{"compound": "Si", "space_group": "Cmcm", "method": "r²SCAN", "conduction-band density-of-states effective mass [m₀]": 2.2, "electron effective density of states (Nc) at 300 K [per cm³]": 8e+19, "energy separation between the two lowest conduction bands [eV]": 0.00, "mh [m₀]": 1.1, "density-of-states mass md* for holes [m₀]": 3.2, "valence-band effective DOS at 300 K [per cm³]": 1.5e+20, "experiment": "Si (Fd-3m): hole mass = 0.56 m_e (averaged mass)"}
{"compound": "ZrAcSbO6", "space_group": "P-31c", "method": "r²SCAN", "conduction-band density-of-states effective mass [m₀]": 0.67, "electron effective density of states (Nc) at 300 K [per cm³]": 1.4e+19, "energy separation between the two lowest conduction bands [eV]": 0.10, "mh [m₀]": 4.3, "density-of-states mass md* for holes [m₀]": 6.3, "valence-band effective DOS at 300 K [per cm³]": 4e+20}